Calculations on Pb2SnSe3 (P-3m1) with GGA-PBE yield a volume of the conventional unit cell (6 atoms) of 175.0 Å³. Calculations on β-LiAl (Fd-3m) with optB86b-vdW yield a volume of the conventional unit cell of 257.0 Å³ and a number of atoms in the cell of 16. Calculations on orthorhombic perovskite neodymium gallate with r²SCAN yield a volume of the conventional unit cell (Z = 4) of 232.2 Å³. With r²SCAN, we obtain for orthorhombic Mn₂Cd₅Ga (Pbam) a volume of the conventional unit cell (16 atoms) of 303.0 Å³ and a volume per atom of 18.94 Å³. With r²SCAN, we obtain for VWSn2 (P-3m1) a volume of the conventional unit cell (Z = 20) of 1928 Å³ and a volume per atom of 24.10 Å³. With PET-OMat-S (machine-learned potential), we obtain for orthorhombic CuBSSe (I2₁2₁2₁) a volume of the conventional unit cell of 249.8 Å³ and a number of formula units Z of 4. With r²SCAN, we obtain for rhombohedral GeN (R-3) a volume of the conventional unit cell (hexagonal axes) of 533.5 Å³ and a number of formula units Z of 18. With GGA-PBEsol, we obtain for tetragonal Mn₄Fe₄Ni (I4/mmm) a volume of the conventional unit cell (18 atoms) of 191.4 Å³ and a volume per atom of 10.63 Å³. Calculations on Li4I3Br (Pm-3m) with PET-OMAD-S (machine-learned potential) yield a volume of the conventional unit cell of 194.7 Å³, a number of formula units Z of 1 and a volume per atom of 24.34 Å³. With SevenNet-l3i5 (machine-learned potential), we obtain for hexagonal Y₃FeAl₅ (P-62m) (remark: not the ground state) a volume of the conventional unit cell (9 atoms) of 183.8 Å³. With MACE-MPA-0 (machine-learned potential), we obtain for orthorhombic CsCdI₂Br (Pmmm) a volume of the conventional unit cell of 203.7 Å³ and a number of formula units Z of 1. With r²SCAN+rVV10, we obtain for triclinic PbAl₆P₆Se₂S₂₄ (P1) a volume of the conventional unit cell (Z = 1) of 970.3 Å³. With revTPSS, we obtain for antiperovskite Sc₃InN a volume of the conventional unit cell of 87.96 Å³ and a number of atoms in the cell of 5. Calculations on La2AuAg3 (Pmm2) with BLYP yield a volume of the conventional unit cell (Z = 1) of 161.5 Å³ and a volume per atom of 26.92 Å³. With GGA-PBE, we obtain for t-zirconia a volume of the conventional unit cell of 69.41 Å³, a number of atoms in the cell of 6 and a volume per atom of 11.57 Å³. With r²SCAN, we obtain for Co2Be3Si (P4mm) a volume of the conventional unit cell (6 atoms) of 54.24 Å³. Calculations on tetragonal ZrMoN (P4/nmm) with r²SCAN+SOC yield a volume of the conventional unit cell of 80.75 Å³, a number of formula units Z of 2 and a volume per atom of 13.46 Å³. Calculations on cubic Mn₂₃B₆ (Fm-3m) with r²SCAN yield a volume of the conventional unit cell of 1305 Å³ and a number of formula units Z of 4. Calculations on Sc8SnBi3 (I4mm) with r²SCAN yield a volume of the conventional unit cell of 584.6 Å³, a number of atoms in the cell of 24 and a volume per atom of 24.36 Å³. Calculations on rhombohedral Tb₆Mg₂₂Zr (R3m) with r²SCAN yield a volume of the conventional unit cell (hexagonal axes) of 2169 Å³ and a number of formula units Z of 3. Calculations on tetragonal Cu₂InGaSe₄ (I-4) with OFR2 yield a volume of the conventional unit cell of 389.0 Å³ and a number of atoms in the cell of 16. Calculations on CoAu5In2Bi2 (P3m1) with r²SCAN yield a volume of the conventional unit cell of 218.8 Å³ and a number of formula units Z of 1. With GGA-PBEsol, we obtain for cubic germanium telluride a volume of the conventional unit cell of 206.2 Å³ and a number of formula units Z of 4. Calculations on hexagonal cesium cadmium chloride (CsCdCl₃) (P6₃/mmc) with GGA-PBEsol yield a volume of the conventional unit cell (Z = 2) of 295.5 Å³.